Formula	Space group	Theory	Result
Ru2CoNiAl4	P4/mmm	OFR2	cell volume 99.11 Å³; number of formula units Z 1
Ba3ZrTi2O9	Cmm2	r2SCAN	cell volume 409.5 Å³; number of formula units Z 2
monoclinic Ni₂GeSi	P2₁	PET-OMat-S (machine-learned potential)	cell volume 98.65 Å³; number of formula units Z 2
La2Be2SiO7	P-421m	r2SCAN	cell volume (24 atoms) 283.0 Å³